DFT results

DFT-PBEsol gives Ni2MgSn (Fm-3m) a unit cell volume (Z = 4) of 226.2 Å³.
DFT (r2SCAN) predicts that rhombohedral AlZrCN (R3m, rhombohedral) has a cell volume (hexagonal axes, 12 atoms) of 131.8 Å³.
DFT (r2SCAN) predicts that Fe2NiN (C2221) has a volume of the unit cell (Z = 4) of 164.6 Å³.
DFT-PBEsol gives cubic hafnium(IV) nitride (I-43d, cubic) a unit-cell volume of 423.0 Å³ and a number of atoms in the cell of 28.
DFT-PBEsol predicts that Co2Ni2AgAl5 (P2/m) has a volume of the conventional unit cell of 123.5 Å³, a number of atoms in the cell of 10 and a volume per atom of 12.35 Å³.
BEEF-vdW gives tetragonal LaTi2Ni (P4/mmm, tetragonal) a unit cell volume (Z = 1) of 76.93 Å³ and a volume per atom of 19.23 Å³.
DFT-PBEsol predicts that PdNiSi2 (Pmm2) has a unit cell volume of 152.4 Å³ and a number of formula units Z of 3.
SevenNet-l3i5 (machine-learned potential) predicts that monoclinic La2AgF8 (C2/m, monoclinic) has a unit-cell volume of 382.6 Å³, a number of atoms in the cell of 22 and a volume per atom of 17.39 Å³.